| formula | space group | theory | result |
|---|---|---|---|
| Ti2VFe5B2 | P4/mbm | r²SCAN | magnetisation 0.057 T; spin polarisation at Fermi level -49 % |
| Sr5LaMg2Ag4 | I4/mmm | r²SCAN | lowest optical phonon at the zone centre (negative if imaginary) 43.88 cm⁻¹ |